rhombohedral LaAu<sub>3</sub>Te<sub>3</sub> (R-3, rhombohedral) | r2SCAN+rVV10 | energy above hull: 146 meV/atom | cohesive energy: 3.89 eV/atom | states at Fermi level: 0.02 per eV per atom | unenhanced Sommerfeld coefficient: 0.35 mJ/(mol K²) | density: 9.19 g/cm³ | formation energy with spin-orbit coupling: -0.563 eV/atom
cubic CuS (F-43m, cubic) | PBEsol+DMFT | electronic heat capacity coefficient γ: 3.870 mJ/(mol K²)
monoclinic Fe<sub>2</sub>Pd<sub>5</sub>Pt<sub>2</sub> (C2/m, monoclinic) | DFT (r2SCAN) | energy above hull: 25 meV/atom | cohesive energy: 4.75 eV/atom | states at Fermi level: 0.61 per eV per atom | unenhanced Sommerfeld coefficient: 12.87 mJ/(mol K²) | density: 13.12 g/cm³ | formation energy with spin-orbit coupling: -0.166 eV/atom
h-ZrRuP (P-62m, hexagonal) | DFT (r2SCAN) | energy above hull: 17 meV/atom | cohesive energy: 6.33 eV/atom | states at Fermi level: 0.76 per eV per atom | unenhanced Sommerfeld coefficient: 5.37 mJ/(mol K²) | density: 8.12 g/cm³
rhombohedral VCo<sub>2</sub>Ni (R-3m, rhombohedral) | DFT (r2SCAN) | energy above hull: 14 meV/atom | cohesive energy: 4.81 eV/atom | states at Fermi level: 0.61 per eV per atom | unenhanced Sommerfeld coefficient: 5.76 mJ/(mol K²) | density: 8.69 g/cm³
a-ZnO-GeO<sub>2</sub>-WO<sub>3</sub> (molar ratio 54:26:20) | r2SCAN+rVV10 (remark: a learned potential made the glass) | vibrational entropy at 300 K: 2.65 k_B per atom | zero-point energy: 69.2 meV/atom
HfTa2Mo (P4/mmm) | DFT (r2SCAN) | energy above hull: 91 meV/atom | cohesive energy: 7.00 eV/atom | states at Fermi level: 1.21 per eV per atom | unenhanced Sommerfeld coefficient: 11.36 mJ/(mol K²) | density: 14.39 g/cm³ | formation energy with spin-orbit coupling: -0.033 eV/atom
tetragonal TiCoIrAl (P4<sub>2</sub>22, tetragonal) | PBEsol+DMFT | electronic heat capacity coefficient γ: 19.148 mJ/(mol K²)
monoclinic La<sub>2</sub>Pt<sub>4</sub>B (P2<sub>1</sub>/m, monoclinic) | DFT (r2SCAN) | energy above hull: 16 meV/atom | cohesive energy: 6.31 eV/atom | states at Fermi level: 0.34 per eV per atom | unenhanced Sommerfeld coefficient: 5.60 mJ/(mol K²) | density: 12.5 g/cm³ | formation energy with spin-orbit coupling: -1.022 eV/atom
tetragonal HfCuSi<sub>2</sub> (P4/nmm, tetragonal) | DFT (r2SCAN) | vibrational entropy (50 K): 6.8 J/(mol K) | vibrational entropy (100 K): 29.2 J/(mol K) | vibrational entropy (200 K): 74.4 J/(mol K) | vibrational entropy (298 K): 108.4 J/(mol K) | vibrational entropy (600 K): 174.0 J/(mol K) | vibrational entropy (1000 K): 224.0 J/(mol K)
tetragonal CaLa<sub>9</sub>Y<sub>2</sub> (P4/mmm, tetragonal) | DFT (r2SCAN) | cohesive energy: 3.81 eV/atom | states at Fermi level: 0.68 per eV per atom | unenhanced Sommerfeld coefficient: 19.1 mJ/(mol K²) | density: 5.28 g/cm³
monoclinic Li<sub>4</sub>Ni<sub>3</sub>Ti<sub>2</sub>O<sub>9</sub> (C2/m, monoclinic) | harmonic phonons (r2SCAN, with PBEsol+U's Born charges) | ratio of the lowest phonon gap's upper edge to its lower (1 if there is no gap) by r2SCAN: 1 | zero-point energy by r2SCAN: 68.2 meV per atom | vibrational entropy at 298 K by r2SCAN: 293 J/(mol K) | harmonic heat capacity at 298 K by r2SCAN: 344 J/(mol K) | harmonic heat capacity per volume at 298 K by r2SCAN: 3.64 MJ/(m³·K)
orthorhombic SrPdGa<sub>2</sub>Si (Imm2, orthorhombic) | DFT (r2SCAN) | energy above hull: 18 meV/atom | cohesive energy: 3.85 eV/atom | states at Fermi level: 0.29 per eV per atom | unenhanced Sommerfeld coefficient: 3.40 mJ/(mol K²) | density: 6.20 g/cm³
monoclinic Pd<sub>8</sub>Ga<sub>2</sub>P (C2/m, monoclinic) | DFT (r2SCAN) | energy above hull: 24 meV/atom | cohesive energy: 4.34 eV/atom | states at Fermi level: 0.30 per eV per atom | unenhanced Sommerfeld coefficient: 7.7 mJ/(mol K²) | density: 10.39 g/cm³
tetragonal SrN<sub>2</sub> (I4/mmm, tetragonal) | DFT (r2SCAN) | specific heat at 300 K: 0.541 J/(g K) | electrons part of heat capacity: 0.3 J/(mol K)
tetragonal Cs<sub>2</sub>AgNiCl<sub>6</sub> (I4/mmm, tetragonal) | r2SCAN+U+rVV10 | energy above hull: 48 meV/atom | states at Fermi level: 0.06 per eV per atom | unenhanced Sommerfeld coefficient: 1.5 mJ/(mol K²) | density: 4.19 g/cm³